Crystal, Space group, Functional, Result
Ca₂Cd₂O₁₂Si₃Zr, "I4₁/acd, no. 142", DFT-r2SCAN, cell volume V 1859 Å³; number of atoms in the cell 160
alpha-Ta5Si3, I4/mcm, DFT-PBE, volume of the unit cell 512.6 Å³; number of atoms in the cell 32
Br₄GeSr₄, "P-43m, no. 215", PBE+D3(BJ), unit cell volume 366.2 Å³; number of formula units Z 1; volume per atom 40.69 Å³
Ba₂InNSr, "P4/mmm, no. 123", MS-PBEl, cell volume 168.3 Å³; number of formula units Z 1; volume per atom 33.67 Å³
CSi₃, "R3m, no. 160", DFT (LDA), "unit-cell volume (hexagonal axes, 12 atoms) 168.5 Å³"
sulvanite-type copper vanadium selenide, -, DFT-r2SCAN, volume of the conventional unit cell 174.2 Å³; number of atoms in the cell 8
Co5Si, P63/mmc, DFT-r2SCAN, unit cell volume 254.4 Å³; number of atoms in the cell 24
Co4Zn9, I-43m, DFT-r2SCAN, conventional cell volume 677.0 Å³; number of formula units Z 4; volume per atom 13.02 Å³
aluminium phosphide, "R-3, no. 148", DFT-r2SCAN, unit-cell volume (hexagonal axes) 837.7 Å³; number of formula units Z 18
F₄Na₃O₂V, "P1, no. 1", r2SCAN+rVV10, unit cell volume (Z = 1) 122.9 Å³
Hf5TiSi4, P4/m, DFT-r2SCAN, volume of the unit cell 175.0 Å³; number of formula units Z 1
Cu3Au-type Pt₃Ti, -, DFT (LDA), unit-cell volume (Z = 1) 58.44 Å³
AgCuS₆Sc₂Sn₂, "Cm, no. 8", DFT-PBEsol, volume of the conventional unit cell (Z = 2) 489.9 Å³
orthorhombic palladium diselenide, -, DFT-r2SCAN, unit cell volume (Z = 4) 277.1 Å³; volume per atom 23.09 Å³
O₄₈SbSn₁₅TcZr₇, "P1, no. 1", DFT-r2SCAN, volume of the unit cell 879.8 Å³; number of formula units Z 1
BaSn2Cl6, C2/m, HSE06+D3, volume of the conventional unit cell 535.0 Å³; number of atoms in the cell 18
MgO₂Zn, "P4/mmm, no. 123", DFT-r2SCAN, unit cell volume (4 atoms) 38.20 Å³
D03 Fe₃Ga, -, vdW-DF3-opt2, volume of the conventional unit cell (16 atoms) 185.8 Å³
CuO₁₀P₂Ti₂, "P2₁/c, no. 14", DFT-r2SCAN, conventional cell volume (Z = 2) 339.0 Å³
potassium hexaiodotellurate(IV), "P2₁/c, no. 14", r2SCAN+rVV10, unit-cell volume (18 atoms) 740.2 Å³
Cu₁₂Ga₃Ge, "Pmm2, no. 25", DFT-r2SCAN, unit cell volume 195.0 Å³; number of atoms in the cell 16
Cu₅Ta₃, "Cmmm, no. 65", DFT-PBEsol, cell volume V (16 atoms) 223.4 Å³
TaB4, P63/mmc, PET-OMAD-S (machine-learned potential), unit-cell volume (Z = 2) 85.87 Å³; volume per atom 8.587 Å³
AuCoSn₈, "C222, no. 21", DFT-PBEsol, conventional cell volume 463.0 Å³; number of atoms in the cell 20
B₄C₂FeLu₂Ni₃, "C222, no. 21", DFT (LDA), unit-cell volume 240.3 Å³; number of atoms in the cell 24
B₂BaRh₃, "P6/mmm, no. 191", DFT-PBE, conventional cell volume 85.50 Å³; number of atoms in the cell 6
calcium metatantalate, "P-31m, no. 162", DFT-r2SCAN, unit cell volume 119.5 Å³; number of formula units Z 1; volume per atom 13.28 Å³
NiO₆Sc₃, "Pa-3, no. 205", r2SCAN+U, conventional cell volume 909.6 Å³; number of atoms in the cell 80
LaOsAl4, Pmma, BEEF-vdW, cell volume 234.5 Å³; number of atoms in the cell 12
Hf₃P₂SSe₂, "Amm2, no. 38", DFT-PBE, unit-cell volume (16 atoms) 325.8 Å³
NaAgP2S6, P1, DFT-HSE06, cell volume (10 atoms) 237.5 Å³
AgC₂CuN₂O₂, "C2/m, no. 12", r2SCAN+D3(BJ), unit-cell volume 226.1 Å³; number of atoms in the cell 16